DFT results

formula	symmetry	case	theory	interstitial H donor level below the CBM (DD-RSH-CAM) [eV]	defect acceptor ionization energy E$_{A}$ − E$_{V}$ from DD-RSH-CAM [eV]	deepest defect level from the nearest band edge (DD-RSH-CAM) [eV]
Na$_{3}$BO$_{3}$	P2$_{1}$/c	hydrogen interstitial (H$_\text{i}$)	the study of a defect in DD-RSH-CAM (on r²SCAN+rVV10's structures)	2.67	5.57	2.67